Compound & Space group & Case & Theory & Remark & Result \\
\hline
hexagonal Mn$_{3}$Ni$_{3}$As$_{2}$P & P$\bar{6}$2m, No. 189 & - & r²SCAN & - & elastic tensor component C$_{11}$ 221 GPa; elastic tensor component C$_{12}$ 84.4 GPa; elastic tensor component C$_{13}$ 72.5 GPa; elastic tensor component C$_{33}$ 195 GPa; elastic tensor component C$_{44}$ 51.3 GPa \\
triclinic Na$_{2}$TiV$_{2}$Se$_{6}$ & P$\bar{1}$, No. 2 & - & r²SCAN & - & V–Se nearest-neighbor distance 2.47 Å; Ti–Se nearest-neighbor distance 2.54 Å; Na–Se nearest-neighbor distance 2.93 Å \\
orthorhombic BaHo$_{2}$CoO$_{5}$ & Pnma, No. 62 & - & r2SCAN+U & 4f levels left out & calculated smallest valence-to-conduction band separation at the same k-point 2.93 eV \\
orthorhombic IrPdB & Fdd2, No. 43 & - & r²SCAN & - & main component V$_{zz}$ of the EFG tensor at Pd 1.88 ×10²¹ V/m²; (V$_{xx}$ − V$_{yy}$)/V$_{zz}$ at the Pd site 0.56; unsigned quadrupole coupling constant (QCC) of Pd 30.0 MHz; max. NQR freq. (Pd) 8.53 MHz; main component V$_{zz}$ of the EFG tensor at B 0.84 ×10²¹ V/m²; (V$_{xx}$ − V$_{yy}$)/V$_{zz}$ at the B site 1 \\
monoclinic Rb$_{3}$Ce$_{2}$AcS$_{6}$ & C2/m, No. 12 & - & r2SCAN+rVV10 & - & average atomic basin volume of rubidium from Bader analysis 28.6 Å³; average atomic basin volume of cerium from Bader analysis 20.9 Å³; average atomic basin volume of actinium from Bader analysis 25.1 Å³; average atomic basin volume of sulfur from Bader analysis 35.7 Å³ \\
tetragonal LiCd$_{2}$AlSe$_{4}$ & I$\bar{4}$, No. 82 & - & HSE & - & calculated width of the largest electronic gap close to E$_{F}$ 2.692 eV; calculated energy separation between the highest filled and lowest empty states 2.692 eV \\
monoclinic GeSb$_{4}$S$_{7}$ & P2$_{1}$/m, No. 11 & - & HSE06+SOC & - & intrinsic conductivity normalised by the scattering time τ along the axis of highest σ at 900 K 0.00087 ×10¹⁸ per Ω m s; undoped σ/τ along the second-best conducting axis at 900 K 0.00017 ×10¹⁸ per Ω m s; undoped σ/τ along the least conducting axis at 900 K 5.1e-05 ×10¹⁸ per Ω m s \\
monoclinic Cr$_{2}$VSe$_{4}$ & C2/m, No. 12 & - & r²SCAN & - & elastic tensor component C$_{44}$ 53.5 GPa; elastic tensor component C$_{55}$ 46.3 GPa; elastic tensor component C$_{66}$ 49.3 GPa; elastic tensor component C$_{15}$ -12.7 GPa; elastic tensor component C$_{25}$ 5.5 GPa; elastic tensor component C$_{35}$ 6.1 GPa \\
monoclinic Rb$_{2}$KNpS$_{4}$ & P2/m, No. 10 & - & r2SCAN+rVV10 & - & heat of formation -1.53 eV per atom \\
rhombohedral SrAgCl$_{6}$ & R$\bar{3}$m, No. 166 & - & SevenNet-0 (machine-learned potential) & without LO-TO splitting & highest-frequency Γ mode without LO–TO splitting 256 cm⁻¹ \\
trigonal La$_{3}$MnGa$_{5}$O$_{14}$ & P321, No. 150 & - & r2SCAN+U and HSE06 & - & highest longitudinal piezoelectric constant e 0.36 C/m²; max. longitudinal piezo coefficient d 4.1 pC/N; largest shear piezoelectric strain coefficient 8.2 pC/N; absolute value of the hydrostatic piezoelectric modulus d$_{h}$ 0.0 pC/N; maximum longitudinal piezoelectric voltage coefficient 25.3 mV m/N; square of the maximum thickness-mode electromechanical coupling factor 0.4 % \\
monoclinic Mg$_{6}$SeS$_{5}$ & C2/m, No. 12 & vacant magnesium site, on the 8j site with fractional coordinates 0.24, 0.33, 0.75 & r2SCAN with HSE06 band edges & - & zero-phonon energy for electron capture at a centre of charge -1 2.59 eV; lattice relaxation energy for electron capture by the -1 charge state 0.55 eV; mean phonon energy ħω for electron capture at q = -1 34 meV; Huang–Rhys factor S (lower bound, electron capture, q = -1) 16.1; classical electron capture barrier ΔE$_{b}$ (initial charge -1) 1.89 eV; peak emission energy E$_{em}$ for electron capture at charge -1 (if radiative) 2.04 eV \\
orthorhombic KLiCu$_{2}$Br$_{4}$ & I222, No. 23 & under uniaxial strain of -0.5% in the [010] direction & GGA-PBEsol & - & volume 26.7 Å^3/atom \\
double perovskite Sr$_{2}$ScTaO$_{6}$ & P2$_{1}$/c, No. 14 & - & r²SCAN & - & root-mean-square displacement of Sr along one axis at 0 K 0.041 Å; root-mean-square displacement of Sc along one axis at 0 K 0.038 Å; root-mean-square displacement of Ta along one axis at 0 K 0.026 Å; root-mean-square displacement of O along one axis at 0 K 0.059 Å \\
tetragonal Sr$_{2}$OTe & P4/nmm, No. 129 & - & MGGAC & - & electron band mass 0.37 m_0 \\
Ba2OTe & P4/nmm & - & r2SCAN+rVV10 & - & vibrational free energy F$_{vib}$ at T = 50 K 24 meV per atom; vibrational free energy F$_{vib}$ at T = 100 K 17 meV per atom; vibrational free energy F$_{vib}$ at T = 200 K -10 meV per atom; vibrational free energy F$_{vib}$ at T = 298 K -48 meV per atom; vibrational free energy F$_{vib}$ at T = 600 K -209 meV per atom; vibrational free energy F$_{vib}$ at T = 1000 K -481 meV per atom \\